| Compound | Space group | System | Theory | Remark | Result |
|---|---|---|---|---|---|
| Cd<sub>3</sub>Zn<sub>2</sub>STe<sub>4</sub> | Cm | -3.6% equibiaxial strain in (010), other strain components zero | PET-MAD-S 1.6 (machine-learned potential) | without LO-TO splitting | maximum zone-center phonon frequency (no LO-TO splitting) 314 1/cm |
| CsCoRe<sub>2</sub>O<sub>8</sub> | C2/m | - | r2SCAN+U | - | electron DOS effective mass 3.9 m_e; effective density of states in the conduction band at room temperature 2e+20 cm^-3; ΔE to next CB (same spin) 0.00 eV; energy offset to the CBM of the other spin channel 0.05 eV; hole eff. mass 4.6 m_e; hole DOS mass m<sub>dh</sub> 3.4 m_e |
| Mg5Pd6Sn | Cmmm | - | r²SCAN | - | Fermi-level density of states g(E<sub>F</sub>) in the presence of SOC 0.36 per eV per atom |
| cubic HfO<sub>2</sub>(111)/ZrGeO<sub>4</sub>(112) interface | - | - | r2SCAN+rVV10 | - | W<sub>sep</sub> 2.86 J m-2; closest atomic contact across the interface 1.80 Å; interface dipole -0.24 eV |
| Ag<sub>7</sub>Zn<sub>5</sub>In | Imm2 | - | r²SCAN | - | plasma frequency ω<sub>p</sub> 5.80 eV; v<sub>F</sub>,rms 9.25 ×10⁵ m/s; interconnect figure of merit ρλ 14.0 ×10⁻¹⁶ Ω m²; lowest free-carrier plasma energy 5.62 eV; highest plasma frequency ω<sub>p</sub> in any direction 6.10 eV; resistivity scaling figure of merit ρλ for the best axis 12.9 ×10⁻¹⁶ Ω m² |
| BaSi6N8 | Imm2 | (110) surface, ending in half a plane of Ba over N, from the bulk band edges | HSE06 | - | E<sub>vac</sub> − E<sub>CBM</sub> 0.26 eV |
| Ba<sub>2</sub>Ge | Pnma | temperature: 600 K | r²SCAN | - | κ<sub>ph</sub> 0.47 W/(m K); κ<sub>L</sub> (isotopically pure) 0.47 W/(m K); lattice thermal conductivity at a grain size of 100 nm 0.42 W/(m K); lattice heat diffusivity 0.44 mm²/s; isochoric heat capacity per unit volume 1.06 MJ/(m³ K); mode-heat-capacity-weighted average anharmonic linewidth as a percentage of frequency 7.4 |
| BaCdSbF | P4/nmm | - | r2SCAN+rVV10 | - | principal component of the electric field gradient at the antimony site 3.11 ×10²¹ V/m²; antimony electric field gradient (EFG) asymmetry parameter 0.00; Sb NQCC (absolute value) 40.9 MHz; max. NQR freq. (Sb) 12.3 MHz; principal component of the electric field gradient at the fluorine site -0.64 ×10²¹ V/m²; fluorine electric field gradient (EFG) asymmetry parameter 0.00 |
| Gd(SO<sub>4</sub>)Cl | P2<sub>1</sub>/c | 155Gd Mössbauer spectroscopy | r²SCAN | - | Gd isomer shift relative to the SmPd<sub>3</sub> source 0.64 mm/s; Gd quadrupole coupling constant -4.75 mm/s; principal component of the electric field gradient at the gadolinium site -10.8 ×10²¹ V/m²; gadolinium electric field gradient (EFG) asymmetry parameter 0.36 |
| cesium peroxide (Cs<sub>2</sub>O<sub>2</sub>) | Immm | oxygen vacancy, in the growth limit that most favours this defect | r2SCAN+rVV10 with HSE06 band edges | - | E<sub>f</sub>(q = 0, E<sub>F</sub> = E<sub>VBM</sub>) 0.20 eV; E<sub>f</sub>(q = -1, E<sub>F</sub> = E<sub>VBM</sub>) 3.39 eV |
| ScPd<sub>4</sub>Pt | Cmmm | - | r²SCAN | - | principal component of the electric field gradient at the scandium site -0.58 ×10²¹ V/m²; scandium electric field gradient (EFG) asymmetry parameter 0.14; Sc NQCC (absolute value) 3.06 MHz; max. NQR freq. (Sc) 0.655 MHz |
| PbNbF<sub>6</sub> | C2/m | - | r²SCAN | the magnetic order is undecided | net magnetic moment μ 0.12 μB/atom |
| ScNi<sub>2</sub>In<sub>2</sub> | P4/nmm | - | r²SCAN | - | spectral width of the indefinite-permittivity range 0.00 eV; absorptive part ε<sub>2</sub> of the interband dielectric function averaged from 800 to 2500 nm 42 |
| Y4GaTe3 | P2/c | (10-1) surface | RPBE | - | energy of nitrogen adsorption with the revised Perdew–Burke–Ernzerhof (RPBE) functional -1.00 eV |
| PbSe(110)/Si<sub>3</sub>Ge(112) [diamond structure (110)] interface | - | - | r2SCAN+rVV10 | - | W<sub>sep</sub> 1.25 J m-2; closest atomic contact across the interface 2.32 Å; interface dipole -0.70 eV |
| MnCoB<sub>3</sub> | Cmcm | - | r²SCAN | - | plasma frequency ω<sub>p</sub> 2.95 eV; v<sub>F</sub>,rms 2.94 ×10⁵ m/s; interconnect figure of merit ρλ 17.6 ×10⁻¹⁶ Ω m²; lowest free-carrier plasma energy 2.39 eV; highest plasma frequency ω<sub>p</sub> in any direction 3.20 eV; resistivity scaling figure of merit ρλ for the best axis 14.6 ×10⁻¹⁶ Ω m² |
| VO(SeO3) | P21/c | - | r2SCAN+U | - | c<sub>v</sub> at 298 K 0.563 J/g·K |
| Zn3BeSe4 | I-42m | interstitial Se | r2SCAN with HSE06 band edges | - | E(1+/2+) - E<sub>VBM</sub> 0.14 eV; E<sub>CBM</sub> - E(1+/2+) 2.84 eV; E(0/1+) - E<sub>VBM</sub> 0.46 eV; E<sub>CBM</sub> - E(0/1+) 2.52 eV; E(2-/0) - E<sub>VBM</sub> 2.94 eV; E<sub>CBM</sub> - E(2-/0) 0.04 eV |
| ZrSb | P2<sub>1</sub>3 | - | r²SCAN | - | Fermi-level density of states g(E<sub>F</sub>) in the presence of SOC 0.43 per eV per atom |
| BaPtIn<sub>6</sub> | P4/mmm | - | r²SCAN | - | real part of the dielectric function at 633 nm -1.8; ε<sub>2</sub> at 633 nm 24 |
| Pd<sub>5</sub>B<sub>2</sub>(201)/TeO<sub>2</sub>(101) interface | - | - | r2SCAN+rVV10 | - | closest atomic contact across the interface 1.31 Å; interface dipole -0.02 eV |
| Mg–Al–Hf–O glass (14.6 at.% Mg, 14.2 at.% Al, 11.8 at.% Hf and 59.4 at.% O) | - | - | r2SCAN+rVV10 | a learned potential made the glass; this method failed its lab check; its conductivities tend to be low | κ<sub>AF</sub>(300 K) 1.01 W/(m K); heat diffusivity at room temperature 0.396 mm²/s |
| nickel tellurite (NiTeO<sub>3</sub>) | Pnma | - | r2SCAN+U shifted to the HSE06 gap | - | RI at 589 nm (along a) 2.24; index of refraction along b at a wavelength of 589 nm 2.38; refractive index n in the crystallographic c direction at λ = 589 nm 2.33 |
| Bi<sub>3</sub>RuSc<sub>2</sub>O<sub>9</sub> | P-3m1 | keeping the Bi<sub>3</sub>RuFe<sub>2</sub>O<sub>9</sub> lattice | GAM | - | calculated E<sub>gap</sub> 0.00 eV |